Simulation summary

## Ho(OH)3 in P63/m, (10-11) surface, ending in half a plane of H over O, half a plane of H and O
r²SCAN results
remark: 4f levels left out
offset of the empty surface band minimum below the bulk CBM: 0.16 eV
isotropic surface stress f (tensile positive): 1.8 N/m

## yttrium tungsten oxide Y6WO12 in R-3, no. 148, (11-20)-oriented surface, outermost layer Y, subsurface O
r²SCAN results
offset of the empty surface band minimum below the bulk CBM: 0.33 eV
isotropic surface stress f (tensile positive): 0.8 N/m

## KNa2BN2(1 0 0) surface in I4/mmm, no. 139, outermost layer KNa2BN2, subsurface KNa2BN2
r²SCAN results
offset of the empty surface band minimum below the bulk CBM: 1.30 eV
isotropic surface stress f (tensile positive): 0.3 N/m

## wurtzite-derived Mg2SbN3 in Cmc21, (110) surface, ending in MgSbN2 over MgN
r²SCAN results
offset of the empty surface band minimum below the bulk CBM: 0.34 eV
isotropic surface stress f (tensile positive): -0.6 N/m

## Na2ZrGe2O7 in P-1, (011) surface, ending in O over Zr
r²SCAN results
offset of the empty surface band minimum below the bulk CBM: 1.04 eV
isotropic surface stress f (tensile positive): -0.5 N/m

## tungsten trioxide(0 0 1) surface in P-421m, no. 113, outermost layer a half-occupied layer of O, subsurface W
r²SCAN results
offset of the empty surface band minimum below the bulk CBM: 0.42 eV
isotropic surface stress f (tensile positive): 3.4 N/m

## barium strontium zinc arsenide BaSrZnAs2 in Cmc21, no. 36, (0 1 0)-oriented surface, outermost layer Ba, subsurface As
r²SCAN+rVV10 results
offset of the empty surface band minimum below the bulk CBM: 0.11 eV
isotropic surface stress f (tensile positive): 0.5 N/m